First-principles data

Crystal	Space group	System	Functional	Cell volume per atom [Å³ per atom]
BeCN2	#119	biaxially strained by +1.5% in the (001) plane	optB86b-vdW	9.7